Compound  Symmetry  System  Theory  Remark  Result
MnAl5  P-62m, no. 189  -  PET-OMat-S (machine-learned potential)  -  lowest optical phonon frequency at Γ (imaginary shown as negative) 115.2 1/cm
I4_1/amd Sn(100) grown on R-3 CaPdF6(01-12)  -  -  r2SCAN+rVV10  this method failed a lab check: work of separation  interface separation energy 2.53 J m⁻²
Mo3Pt12Al  P4/mmm, no. 123  cell parameters taken from Cr3Pt12Al  optB88-vdW  -  theoretical energy gap 0.00 eV
RePd  P4/mmm  (110) surface  r²SCAN  -  work function Φ 4.89 eV
P-31c Ti3O(10-10) grown on Pnma GdGaO3(110)  -  -  r2SCAN+rVV10  this method failed a lab check: work of separation  interface separation energy 3.00 J m⁻²
MgCd7Te8  F-43m  -  r2SCAN+rVV10  -  frequency-pressure slope of the highest phonon mode 10.2 cm-1/GPa; mode gamma of the highest-energy phonon 1.71; lowest mode gamma of vibrations at 50 cm-1 or higher 0.5; incompressibility 42 GPa
ZnSc2S4 (110)  Fd-3m, no. 227  top layer a half layer of ScS2, then ZnScS2, from the bulk band edges  r²SCAN  -  surface ionization potential 6.30 eV
KLiSe  P4/nmm, no. 129  300 K  r²SCAN  -  ω at 50% κph accumulation (100 nm grains) 76 1/cm; ω at 90% κph accumulation (100 nm grains) 126 1/cm
VC10N2H8F3  I222  -  r2SCAN+rVV10  -  shear modulus μ 18.3 GPa; Young's modulus E 47.6 GPa; ν 0.30; density 1.89 g cm⁻³; bulk modulus (K) 31.1 GPa; universal elastic anisotropy index 12
Mg3Pd2Au2  C2/m, no. 12  -  r²SCAN  -  bulk modulus 106 GPa
Sr2Si2Se5  P2_1/c, no. 14  Sb substituting for Se (Sb_Se), reduced coordinates (0.09, 0.08, 0.94), position 4e  r2SCAN+rVV10 with HSE06 band edges  -  number of unpaired spins in charge state +1 0.00; number of unpaired spins in charge state 0 1; number of unpaired spins in charge state -1 0.00
scandium(III) selenide  Fddd, no. 70  -  r²SCAN  -  effective mass of holes in the b direction 0.55 m0; effective mass of holes in the a direction 0.58 m0; c-axis hole effective mass 0.58 m0